DFT results

Within SCAN, Cr2AlC MAX phase (space group P63/mmc) is found to have an elastic stiffness coefficient c33 of 344 GPa, an elastic stiffness coefficient c44 of 129 GPa and an elastic stiffness coefficient c66 of 143 GPa.
Within r2SCAN, Y3Ni (space group Pnma, #62) is found to have an elastic shear modulus of 20 GPa and a Young's modulus of 52 GPa.
Within r²SCAN+rVV10 with HSE06 band edges, F-43m ZnSe(100) on P4/nmm PrOBr(001) (remark: 4f levels left out) is found to have a VBM of the film relative to the substrate of 2.05 eV and a CBM of the film relative to the substrate of -0.99 eV.
Within r2SCAN, AuCoP (space group F-43m, #216) is found to have a ΔHf of 0.10 eV atom⁻¹.
CaAu2Ga3 (space group C2/m, #12) was studied in r2SCAN, where its Ca-site Vzz equals 1.45 ×10²¹ V/m², its ηQ(Ca) equals 0.47, its magnitude of CQ(Ca) equals 1.43 MHz and its highest NQR transition frequency for Ca equals 0.300 MHz.
Y8IrIn2 (space group C2/m, #12) was studied in r2SCAN, where its reflectivity (450 nm) equals 45 %, its reflectivity (550 nm) equals 53 %, its reflectivity (633 nm) equals 55 % and its reflectivity (650 nm) equals 55 %.
Within r2SCAN, MnCu2Al Heusler alloy (space group Fm-3m) is found to have a ΔHf of -0.24 eV atom⁻¹.
The (001) surface of CsLa2CuSe4 (space group Cmcm) (ending in Se over La, from the bulk band edges) was studied in r²SCAN+rVV10, where its surface electron affinity equals 3.86 eV.
Within r2SCAN, La2Co2Ni (space group C2/m, #12) is found to have a plasma frequency ωp of 1.65 eV, a vF,rms of 1.83 ×10⁵ m/s, a ρ0λ product of 36.9 ×10⁻¹⁶ Ω m², a minimum plasma frequency of 1.56 eV, a maximum plasma frequency of 1.80 eV and a product of bulk resistivity and mean free path (ρ0λ) along the optimal axis of 30.7 ×10⁻¹⁶ Ω m².
Within r²SCAN with HSE06 band edges, potassium replacing barium in Ba2MgB6O12 (space group R-3, #148) (remark: further charges may be stable) is found to have an acceptor ionization energy (0/-) of 1.68 eV and a (0/-) thermodynamic transition level below the conduction band edge of 5.52 eV.
Within HSE06, BaSrPdO3 (space group Imm2, #44) is found to have a calculated lowest direct bandgap of 2.28 eV and a calculated fundamental gap including spin–orbit effects of 2.04 eV.
Ni2SiO4 (space group Fd-3m) was studied in r²SCAN+U, where its one-dimensional rms displacement of Ni atoms at 0 K equals 0.037 Å, its one-dimensional rms displacement of Si atoms at 0 K equals 0.038 Å and its one-dimensional rms displacement of O atoms at 0 K equals 0.050 Å.
Within r²SCAN with HSE06 band edges, a barium monovacancy in Ba2BN2F (space group Pnma, #62) (site 4c at 0.18 0.25 0.51) is found to have an emission bandwidth at 300 K for electron capture by a center of charge -1 of 0.48 eV.
Within r2SCAN, Sr3P6O6N8 (space group P-3, #147) is found to have a Raman shift of the strongest line of 644 cm⁻¹, an area fraction of the most intense Raman line in per cent of 33, a scattering efficiency of the strongest Raman line of 86 ×10⁻⁹ per cm per sr, a Raman efficiency summed over all modes of 260 ×10⁻⁹ per cm per sr and an orientationally averaged clamped-ion permittivity of 3.48.
Within r²SCAN+rVV10, RhAt3 (space group C2/m, #12) is found to have a hole DOS effective mass of 2.8 m₀, an effective density of states for holes at T = 300 K of 1.2e+20 per cm³ and a ΔE(VB1–VB2) of 0.03 eV.
Within r2SCAN, CaY2Mg (space group P4/mmm, #123) is found to have an orbital-resolved DOS at EF for Ca 3d (eV⁻¹ per Ca atom) of 0.45 and an orbital-resolved DOS at EF for Y 4d (eV⁻¹ per Y atom) of 1.05.